| crystal | space group | theory | result |
|---|---|---|---|
| NaCo2O3(OH) | P21/m | r2SCAN | unit cell volume (Z = 2) 135.7 Å³; volume per atom 8.480 Å³ |
| orthorhombic Ti5NiBPb2 | Amm2 | PBEsol | unit cell volume 293.9 Å³; number of atoms in the cell 18; volume per atom 16.33 Å³ |
| tetragonal TiAu2 | I4/mmm | PET-OMat-S (machine-learned potential) | unit cell volume (6 atoms) 102.8 Å³ |
| rhombohedral Hf2Se3 | R-3 | r2SCAN | unit cell volume (hexagonal axes, Z = 6) 684.0 Å³ |
| hexagonal HfNbMn3Zn | P6_3mc | r2SCAN | unit cell volume (12 atoms) 186.4 Å³ |
| Cs2TiSe3 | Cmcm | AM05 | unit cell volume 841.0 Å³; number of formula units Z 4; volume per atom 35.04 Å³ |
| trigonal MgHgSe2 | P3m1 | r2SCAN | unit cell volume 111.7 Å³; number of formula units Z 1; volume per atom 27.92 Å³ |
| triclinic Na2ScInI4Br2 | P-1 | SevenNet-l3i5 (machine-learned potential) | unit cell volume (Z = 1) 389.8 Å³ |